Formula; Symmetry; Method; Remark; Result
In4GaN4As; I-4m2; MS0; -; "unit cell volume 336.4 Å³; number of atoms in the cell 20"
CuAlBr4; P-42c; DFT (r2SCAN); -; "unit cell volume 350.8 Å³; number of atoms in the cell 12"
ZrTe2; C2/m; vdW-DF3-opt2; -; "unit cell volume 318.0 Å³; number of formula units Z 4; volume per atom 26.50 Å³"
In2Ag; P63/mmc, hexagonal; hybrid DFT (HSE06); -; "unit cell volume (Z = 2) 137.0 Å³; volume per atom 22.84 Å³"
C26H16F8P2; P-1, triclinic; r2SCAN+rVV10; -; "unit cell volume 538.7 Å³; number of formula units Z 1"
ordered PtPdGe0.5Si1.5; Pm, monoclinic; DFT (PBE); -; unit cell volume (8 atoms) 125.7 Å³
Pd3Ni5; Pm; SevenNet-0 (machine-learned potential); -; "unit cell volume 102.3 Å³; number of atoms in the cell 8"
Ga3P3N8; P-1; DFT (r2SCAN); -; "unit cell volume 308.3 Å³; number of formula units Z 2"
AuPd2Pt; C2/m, monoclinic; DFT (PBEsol); doubtful: it relaxed to a cell whose proportions differ from the given one's by over 8%; unit cell volume (8 atoms) 121.9 Å³
Co15Mn2Y2; P63/mmc, hexagonal; DFT (r2SCAN); -; "unit cell volume 488.3 Å³; number of formula units Z 2"
GaSb; P-6m2, hexagonal; MACE-MPA-0 (machine-learned potential); -; "unit cell volume 47.56 Å³; number of atoms in the cell 2"
Li2AsBiO6; R3, rhombohedral; AM05; -; unit cell volume (hexagonal axes, Z = 3) 341.6 Å³
Ti7RuS24; P1; r2SCAN+rVV10; -; "unit cell volume 600.3 Å³; number of formula units Z 1"
C18H18CuN8O16; P-1; r2SCAN+rVV10; -; unit cell volume (Z = 1) 585.0 Å³
Mo2V2O11; R-3m, rhombohedral; PBE+D3(BJ); -; "unit cell volume (hexagonal axes, 45 atoms) 634.1 Å³; volume per atom 14.09 Å³"
Al2Sr3O6; I4/mmm, tetragonal; DFT (r2SCAN); -; unit cell volume (Z = 2) 283.4 Å³
TiHfN2; P-6m2, hexagonal; DFT (LDA); -; "unit cell volume 40.66 Å³; number of formula units Z 1"
zinc-blende InSb; -; DFT (r2SCAN); -; "unit cell volume 282.2 Å³; number of formula units Z 4; volume per atom 35.28 Å³"
NbSr2O3N; Cmcm, orthorhombic; DFT (r2SCAN); -; "unit cell volume (Z = 4) 414.4 Å³; volume per atom 14.80 Å³"
AlNiPdHf; P-3m1, trigonal; DFT (r2SCAN); -; unit cell volume (8 atoms) 123.9 Å³
wurtzite BN; -; SCAN; -; unit cell volume (Z = 2) 23.44 Å³
NaBiSe2; Fd-3m; r2SCAN+rVV10; -; unit cell volume (Z = 16) 1683 Å³
ordered Sn0.5Si0.5O2; I-4, tetragonal; DFT (r2SCAN); -; unit cell volume (12 atoms) 213.9 Å³
ZrPo; P63/mmc, hexagonal; hybrid DFT (HSE06); -; unit cell volume (4 atoms) 103.6 Å³